{"compound": "La3Al2RhO9", "space_group": "P-3m1", "method": "DFT (r2SCAN)", "nearest-neighbour Al–O distance [Å]": 1.88, "nearest-neighbour Rh–O distance [Å]": 2.00, "nearest-neighbour La–O distance [Å]": 2.70}
{"compound": "EuNi2Si2N", "space_group": "I4/mmm", "method": "DFT (r2SCAN)", "average Bader volume of Eu [Å^3]": 17.6, "average Bader volume of Ni [Å^3]": 14.4, "average Bader volume of Si [Å^3]": 11.6, "average Bader volume of N [Å^3]": 14.7}
{"compound": "NpAm6O12", "space_group": "R-3", "method": "DFT (r2SCAN)", "vibrational Helmholtz free energy at 50 K [meV atom⁻¹]": 48, "vibrational Helmholtz free energy at 100 K [meV atom⁻¹]": 45, "vibrational Helmholtz free energy at 200 K [meV atom⁻¹]": 32, "vibrational Helmholtz free energy at 298 K [meV atom⁻¹]": 10, "vibrational Helmholtz free energy at 600 K [meV atom⁻¹]": -99, "vibrational Helmholtz free energy at 1000 K [meV atom⁻¹]": -300}
{"compound": "CaBeZr2N4", "space_group": "Cmcm", "method": "r2SCAN shifted to the HSE06 gap", "computed blueshift of the absorption onset from the bandgap [eV]": 0.74, "direct absorption edge (α = 10 μm⁻¹) [eV]": 2.63, "coefficient of direct absorption for 589 nm light [per μm]": 0.71, "ideal PCE at 0.5 μm absorber thickness (direct transitions only) [%]": 13.3}
{"compound": "Ca5Cu2Ag", "space_group": "I4/mcm", "method": "DFT (r2SCAN)", "bare Drude plasma energy [eV]": 3.29, "lowest of the three principal unscreened plasma energies [eV]": 3.07, "lowest plasmon energy [eV]": 10.10, "plasmonic figure of merit −ε′/ε″ at 633 nm": 1.5, "solar energy absorption of an opaque layer [%]": 28, "visible light transmittance of a 10 nm film [%]": 50}
{"compound": "Ag2GeF6", "space_group": "P21/c", "method": "DFT (r2SCAN)", "energy separation ΔE to the next valence band [eV]": 0.00}
{"compound": "Cu2C2N3H2Cl2", "space_group": "Imma", "method": "DFT (r2SCAN)", "remark": "has imaginary modes", "phonon ω_min (imaginary modes negative) [cm⁻¹]": -91}
{"compound": "VCo5", "space_group": "Cmmm", "method": "DFT (r2SCAN)", "average Bader charge of V [e]": 1.05, "average Bader charge of Co [e]": -0.21}